crystal, symmetry, theory, r2SCAN gap with the coupling [eV]
rhombohedral cesium silver mercury chloride (Cs2Ag2HgCl6), #166, r²SCAN+SOC, 1.29
monoclinic CeCl3F, #12, r²SCAN+SOC, 0.97
K6HBr5, C2/m, r²SCAN+SOC, 4.31
monoclinic lutetium bismuth oxide (LuBiO4), #15, r²SCAN+SOC, 0.99